Computed values

Task: estimate the r²SCAN result for Rb2Pd(NO2)2Cl2 (Cmce, no. 64).
Answer: oxygen electric field gradient (Vzz) -20.5 ×10²¹ V/m², asymmetry parameter η of the O EFG tensor 0.63, magnitude of the O quadrupole coupling constant 12.7 MHz and frequency of the uppermost O NQR line 3.57 MHz

Task: estimate the r²SCAN result for Mo3CoPtN (P213, no. 198).
Answer: molybdenum electric field gradient (Vzz) 5.78 ×10²¹ V/m², asymmetry parameter η of the Mo EFG tensor 0.74, magnitude of the Mo quadrupole coupling constant 3.08 MHz, frequency of the uppermost Mo NQR line 0.850 MHz, cobalt electric field gradient (Vzz) -0.83 ×10²¹ V/m² and asymmetry parameter η of the Co EFG tensor 0.00

Task: estimate the r2SCAN+U result for Ba2FeReO6 (I4/mmm, no. 139).
Answer: barium electric field gradient (Vzz) 1.91 ×10²¹ V/m², asymmetry parameter η of the Ba EFG tensor 0.00, magnitude of the Ba quadrupole coupling constant 10.9 MHz, frequency of the uppermost Ba NQR line 5.45 MHz, iron electric field gradient (Vzz) 14.3 ×10²¹ V/m² and asymmetry parameter η of the Fe EFG tensor 0.00

Q: What does r²SCAN give for ordered CuIn0.5Ga0.5O2 (P-3m1, no. 164)?
A: The copper electric field gradient (Vzz) is -8.28 ×10²¹ V/m², the asymmetry parameter η of the Cu EFG tensor is 0.00, the magnitude of the Cu quadrupole coupling constant is 44.0 MHz, the frequency of the uppermost Cu NQR line is 22.0 MHz, the indium electric field gradient (Vzz) is 3.04 ×10²¹ V/m² and the asymmetry parameter η of the In EFG tensor is 0.00.